First-principles data

- In2Al3GaP4As2 (C2): r²SCAN+SOC unit cell volume 549.3 Å³, number of atoms in the cell 24
- MnCoFe6 (R-3m): MEAM (force field) unit-cell volume (hexagonal axes) 280.8 Å³, number of atoms in the cell 24, volume per atom 11.70 Å³
- Rb4ZrTiP4 (I222): PET-OMat-S (machine-learned potential) unit-cell volume 683.5 Å³, number of formula units Z 2
- CaPt5 (P6/mmm): DFT (PBE) unit cell volume (Z = 1) 111.2 Å³
- Ca2Hf3O8 (C2/m): r2SCAN meta-GGA unit cell volume (Z = 2) 366.1 Å³, volume per atom 14.08 Å³
- Co6HfZr2Si6 (C2/m): CHGNet 0.3.0 (machine-learned potential) volume of the conventional unit cell (30 atoms) 404.2 Å³
- WMoTiC3 (P-6): vdW-DF3-opt2 unit-cell volume 62.63 Å³, number of formula units Z 1, volume per atom 10.44 Å³
- RuAsTe (P21/c): r2SCAN meta-GGA unit cell volume 239.2 Å³, number of formula units Z 4
- AgAuInAlTe4 (C2): LC-ωPBE unit cell volume 489.0 Å³, number of formula units Z 2, volume per atom 30.56 Å³
- ZrTaSi4 (F222): DFT (PBEsol) volume of the unit cell 364.3 Å³, number of atoms in the cell 24
- Y3Pt4Al7 (Immm): r2SCAN meta-GGA cell volume V 514.6 Å³, number of atoms in the cell 28, volume per atom 18.38 Å³
- VIr3 (I4/mmm): PET-MAD-S 1.6 (machine-learned potential) volume of the conventional unit cell 111.4 Å³, number of formula units Z 2
- Ra2LuTaO6 (Fm-3m): PBE0 unit cell volume (Z = 4) 606.0 Å³
- Bi6TeO12 (R-3): r²SCAN+rVV10 unit cell volume (hexagonal axes) 874.4 Å³, number of formula units Z 3
- Ca2AlTiO6 (C2/m): r2SCAN meta-GGA volume of the conventional unit cell (Z = 2) 215.4 Å³
- Ra3Ga2N4 (Pnna): r2SCAN meta-GGA unit cell volume (Z = 4) 701.6 Å³
- Pt3RhCu2Al6 (I4mm): DFT (PBEsol) cell volume (24 atoms) 328.7 Å³, volume per atom 13.70 Å³
- Ba2AcLaO4I2 (Cm): r2SCAN meta-GGA cell volume 1078 Å³, number of formula units Z 4, volume per atom 26.95 Å³
- Li2AgCl (Cmcm): GAM unit-cell volume 315.6 Å³, number of atoms in the cell 16
- MnPb3Se2Te2 (Pm): r2SCAN meta-GGA (remark: not the ground state) volume of the unit cell (8 atoms) 253.0 Å³
- Mn2CoO6 (C2/m): r²SCAN+D3(BJ) (remark: not the ground state) unit cell volume (18 atoms) 186.6 Å³
- KNbTeO6 (P41): r2SCAN meta-GGA volume of the unit cell 545.4 Å³, number of formula units Z 4
- CoAsO4 (Imma): HSE06 hybrid DFT cell volume V 248.0 Å³, number of formula units Z 4, volume per atom 10.33 Å³
- Ag3CuPd2Sn2 (Amm2): PET-OMat-S (machine-learned potential) volume of the unit cell (Z = 2) 279.6 Å³
- barium metaniobate (BaNb2O6) (P-31m): DFT (PBE) unit cell volume (9 atoms) 143.2 Å³, volume per atom 15.91 Å³
- FeAu (P4/mmm): r2SCAN meta-GGA cell volume V (2 atoms) 30.12 Å³, volume per atom 15.06 Å³
- Ca2(CN2)I2 (C2/m): rev-vdW-DF2 volume of the conventional unit cell (Z = 2) 354.6 Å³
- ordered NiGe0.5Si0.5 (Pmc21): DFT (PBEsol) unit cell volume (8 atoms) 99.65 Å³, volume per atom 12.46 Å³
- Ca2SiGeO6 (Fm-3m): HSE06 hybrid DFT volume of the unit cell 388.3 Å³, number of formula units Z 4
- BaNiGa (P63/mmc): N12 unit-cell volume 146.2 Å³, number of formula units Z 2, volume per atom 24.37 Å³
- PbSnS2 (R-3m): r2SCAN meta-GGA unit-cell volume (hexagonal axes) 307.4 Å³, number of atoms in the cell 12, volume per atom 25.62 Å³
- MgIn2Se3 (P3m1): r2SCAN meta-GGA unit-cell volume 176.3 Å³, number of atoms in the cell 6